DFT results

calcium yttrium silver telluride CaYAgTe₃ (C2/m) / r2SCAN+rVV10 / electron mass (along c) 0.25 m_e / electron mass (along b) 0.30 m_e / electron mass (normal to the bc plane) 1.1 m_e
intermetallic LaAuBi₂ (I4/mmm) / r2SCAN+rVV10 / plasma frequency 4.03 eV / rms Fermi velocity 6.21 ×10⁵ m/s / resistivity times mean free path 23.1 ×10⁻¹⁶ Ω m² / lowest plasma frequency 2.06 eV / highest plasma frequency 4.72 eV / resistivity times mean free path along best axis 18.1 ×10⁻¹⁶ Ω m²
sodium vanadium bromide Na₃VBr₆ (C2), (100) surface, 10.1 Å film / DFT-HSE06 / net magnetic moment 0.20 μB per atom
NaFeS2 (C2/m) / r2SCAN+rVV10 / distance to the next valence band of its spin 0.15 eV
Ba₂Cu(PO₄)₂ (C2/m) / DFT-r2SCAN / net magnetic moment 0.00 μB per atom
scandium hafnium nitride Sc₅HfN₆ (C2/m) / DFT-r2SCAN / unscreened plasma energy of free electrons 4.32 eV / least unscreened plasma energy over polarisations 4.26 eV / lowest plasmon 1.56 eV / width of clear window above plasmon 0.99 eV / sunlight absorbed by an opaque piece 57 % / daylight through a 10 nm film 90 %
LuBi₂O₄Br (P4/mmm), at 300 K / DFT-r2SCAN / lattice thermal conductivity 6.1 W/(m K) / isotopically pure lattice thermal conductivity 6.1 W/(m K) / lattice thermal conductivity in 100 nm grains 4.4 W/(m K) / lattice thermal diffusivity 2.9 mm²/s / isochoric heat capacity 2.07 MJ/(m³ K) / heat capacity weighted anharmonic linewidth percent of frequency 3.0
LaCu₂Sb₂O₄Se₂ (I4/mmm) / r2SCAN+rVV10 / field gradient Vzz (La) -18.8 ×10²¹ V/m² / field gradient's asymmetry (La) 0.00 / quadrupole coupling size (La) 93.8 MHz / highest NQR line (La) 20.1 MHz / field gradient Vzz (Cu) 2.02 ×10²¹ V/m² / field gradient's asymmetry (Cu) 0.00
intermetallic Ti₂Ni₃Ir₃ (Pmmm) / DFT-r2SCAN / bulk modulus 256 GPa
barium silver phosphide BaAgP (P6̄m2) / DFT-HSE06 / calculated band gap 0.68 eV
intermetallic MgPt₂Sn₂ (Pmmn) / r2SCAN+rVV10 / volume 19.5 Å³ per atom
MgBr2 on ZrS3 / r2SCAN+rVV10 with HSE06 band edges / electron barrier from the lower sheet into the upper 2.47 eV